formula & space group & theory & remark & unit cell volume [Å³] & number of atoms in the cell & volume per atom [Å³] \\
\hline
LaRu3Si2 & P6/mmm & r²SCAN & doubtful: it relaxed to a cell whose proportions differ from the given one's by over 8% & 100.2 & 6 & 16.69 \\